DFT (PBEsol) predicts that TaTi$_3$Si$_8$ (C222, no. 21) has a cell volume of 333.7 Å³, a number of formula units Z of 2 and a volume per atom of 13.90 Å³. PET-OMat-S (machine-learned potential) predicts that Pb$_6$SSe$_4$Te (P3m1, no. 156) has a unit cell volume of 364.4 Å³, a number of formula units Z of 1 and a volume per atom of 30.37 Å³. PBE+U gives EuNi$_2$PbSn$_3$ (Pnma, no. 62) a conventional cell volume of 619.4 Å³ and a number of formula units Z of 4. r2SCAN+rVV10 gives K$_4$Na$_2$AsBi (P-6m2, no. 187) a unit cell volume (8 atoms) of 281.3 Å³ and a volume per atom of 35.16 Å³. r2SCAN+rVV10 predicts that CaGeO$_3$ (C2/c, no. 15) has a unit-cell volume of 835.8 Å³ and a number of atoms in the cell of 60. r2SCAN+rVV10 predicts that C7H4FeN2O6 (Pna21) has a volume of the conventional unit cell (80 atoms) of 873.6 Å³. r2SCAN+rVV10 gives Bi$_2$MgI$_2$ (R-3m, no. 166) a volume of the unit cell (hexagonal axes) of 1626 Å³, a number of atoms in the cell of 45 and a volume per atom of 36.14 Å³. r2SCAN+rVV10 gives Li2La2Sb2S (I4/mmm) a volume of the conventional unit cell (Z = 2) of 377.9 Å³. r2SCAN+rVV10 gives alfredopetrovite (Al$_2$(SeO$_3$)$_3$·6H$_2$O) a cell volume V of 694.4 Å³, a number of atoms in the cell of 64 and a volume per atom of 10.85 Å³. r2SCAN+rVV10 predicts that MgSn$_5$Te$_6$ (C2/m, no. 12) has a unit-cell volume of 741.1 Å³ and a number of formula units Z of 2. MACE-MPA-0 (machine-learned potential) predicts that ZrTi$_4$N$_5$ (R-3m, no. 166) has a volume of the unit cell (hexagonal axes) of 302.6 Å³ and a number of formula units Z of 3. r2SCAN+rVV10 predicts that Sb$_2$SiSe$_5$ (Cmc2$_1$, no. 36) has a unit cell volume (32 atoms) of 977.3 Å³ and a volume per atom of 30.54 Å³. r2SCAN meta-GGA gives Hf$_2$Pd$_3$ (C2/m, no. 12) a volume of the conventional unit cell of 174.5 Å³ and a number of atoms in the cell of 10. SCAN predicts that Sn$_2$ZrPbO$_6$ (P4mm, no. 99) has a cell volume V (Z = 1) of 140.1 Å³ and a volume per atom of 14.01 Å³. MACE-MPA-0 (machine-learned potential) predicts that IrPt2NiSi4 (Pm) has a volume of the unit cell (8 atoms) of 114.8 Å³. r2SCANh predicts that HfO$_2$ (I4$_1$/acd, no. 142) has a volume of the conventional unit cell of 258.5 Å³ and a number of formula units Z of 8. SevenNet-l3i5 (machine-learned potential) predicts that IrInO4 (P21/c) has a cell volume of 146.4 Å³ and a number of formula units Z of 2. DFT (PBE) gives KBiTi$_2$O$_6$ (Fm-3m, no. 225) a volume of the unit cell of 482.3 Å³, a number of atoms in the cell of 40 and a volume per atom of 12.06 Å³. SevenNet-0 (machine-learned potential) predicts that Cr2FeAl (Pmmm) has a volume of the conventional unit cell of 46.36 Å³, a number of atoms in the cell of 4 and a volume per atom of 11.59 Å³. PET-OMat-S (machine-learned potential) predicts that CsAcSeTe (R3m, no. 160) has a conventional cell volume (hexagonal axes, 12 atoms) of 516.2 Å³. rev-vdW-DF2 predicts that VMo$_2$Se$_4$Te$_2$ (P3m1, no. 156) has a unit cell volume (Z = 1) of 202.5 Å³ and a volume per atom of 22.50 Å³. DFT (PBE) gives MgZrBi$_2$ (R-3m, no. 166) a volume of the unit cell (hexagonal axes, Z = 3) of 346.1 Å³. r2SCAN meta-GGA predicts that Ba$_3$HfO$_5$ (P4/nmm, no. 129) has a conventional cell volume (72 atoms) of 1292 Å³ and a volume per atom of 17.95 Å³. DFT (PBEsol) gives Na$_2$Cu$_2$ZrTe$_4$ (C2/m, no. 12) a unit cell volume (Z = 2) of 447.0 Å³.